According to BEEF-vdW, alpha-MoO3 (No. 62) has a unit cell volume (16 atoms) of 229.8 Å³.

At the r²SCAN level, MgZnO2 (No. 33) shows a unit cell volume (16 atoms) of 189.1 Å³.

According to optB86b-vdW, YAuAgMg (No. 216) has a unit cell volume of 327.9 Å³ and a number of formula units Z of 4.

According to PET-OMAD-S (machine-learned potential), Sn3Ge3Se3STe2 (Cm) has a unit cell volume (24 atoms) of 609.5 Å³ and a volume per atom of 25.39 Å³.

At the EAM (force field) level, W3MoCu2Al10 (No. 123) shows a unit cell volume (16 atoms) of 258.3 Å³.

At the r²SCAN level, Co3Al3Si4 (Im-3m) shows a unit cell volume (Z = 4) of 519.2 Å³.

According to MACE-MPA-0 (machine-learned potential), MgBi2O6 (C2/m) has a unit cell volume of 224.8 Å³, a number of atoms in the cell of 18 and a volume per atom of 12.49 Å³.

At the GGA-PBE level, FeNi2 (No. 139) shows a unit cell volume of 66.92 Å³, a number of atoms in the cell of 6 and a volume per atom of 11.15 Å³.

According to PET-MAD-S 1.6 (machine-learned potential), MgCd2ZnS3Te (Pm) has a unit cell volume of 203.4 Å³ and a number of formula units Z of 1.

At the GGA-PBEsol level, Cu2PbSnTe4 (No. 82) shows a unit cell volume (Z = 2) of 509.6 Å³.

At the GGA-PBEsol level, MgTaIr2 (No. 47) shows a unit cell volume of 61.29 Å³ and a number of formula units Z of 1.

According to PET-OMat-S (machine-learned potential), Sc3BiTe2 (No. 71) has a unit cell volume (12 atoms) of 314.9 Å³ and a volume per atom of 26.24 Å³.

According to r²SCAN, Ca2GeSiO6 (No. 14) has a unit cell volume of 194.8 Å³, a number of formula units Z of 2 and a volume per atom of 9.740 Å³.

At the GGA-PBE level, Sn2PbGe8Si3 (Cm) shows a unit cell volume of 722.4 Å³, a number of atoms in the cell of 28 and a volume per atom of 25.80 Å³.

At the r²SCAN level, YMn2Fe2Al8 (No. 69) shows a unit cell volume of 783.1 Å³ and a number of formula units Z of 4.

According to PET-MAD-S 1.6 (machine-learned potential), Fr2WOCl5 (No. 107) has a unit cell volume (Z = 2) of 536.9 Å³.